Formula; Space group; System; Method; Remark; Result
Nb2Ge; I4/mcm; -; r2SCAN; -; "resistivity at 300 K (a) 78 μΩ cm; resistivity at 300 K (c) 48 μΩ cm"
Cu3AsS4(110)/AgCu2PS4(110) heterojunction; -; -; r2SCAN+rVV10 with HSE06 band edges; -; "valence offset (film less substrate) 0.33 eV; conduction offset (film less substrate) -1.20 eV"
Pb3SnS4; Pm-3m; -; LDA; -; volume 25.0 Å³/atom
Ca3Al2As4; C2/c; As vacancy (VAs), Wyckoff position 8f (0.15, 0.09, 0.94), at the chemical potential limit most favorable to the defect; r2SCAN with HSE06 band edges; further charges may be stable; formation energy with Fermi level in mid gap 1.87 eV